niobium monoarsenide [I41md, tetragonal]
functional: r²SCAN
conventional cell volume: 140.7 Å³
number of formula units Z: 4
volume per atom: 17.58 Å³

Mn8N [Fm-3m, cubic]
functional: GGA-PBEsol
remark: doubtful
cell volume V: 363.1 Å³
number of atoms in the cell: 36
volume per atom: 10.09 Å³